## LaScO3/Sr0.5Pb0.5ZrO3 on Sr0.5Pb0.5ZrO3(001)
a dielectric-dependent hybrid + SOC results
valence-band edge of the first layer above that of the second layer: -0.704 eV
calculated band gap of the first layer: 6.066 eV
calculated band gap of the second layer: 4.310 eV

## AgTaO3/NaTaO3 heterojunction (substrate: AgTaO3(001))
a dielectric-dependent hybrid + SOC results
valence-band edge of the first layer above that of the second layer: 0.814 eV
calculated band gap of the first layer: 3.324 eV
calculated band gap of the second layer: 4.349 eV

## BaZrO3/Ba0.5Pb0.5Zr0.5Sn0.5O3 heterojunction (substrate: BaZrO3(001))
a dielectric-dependent hybrid + SOC results
valence-band edge of the first layer above that of the second layer: -0.264 eV
calculated band gap of the first layer: 5.163 eV
calculated band gap of the second layer: 4.692 eV

## In0.4375Al0.5625P/GaAs on GaAs(110)
HSE06 + SOC results
valence-band edge of the first layer above that of the second layer: -0.797 eV
calculated band gap of the first layer: 2.196 eV
calculated band gap of the second layer: 1.304 eV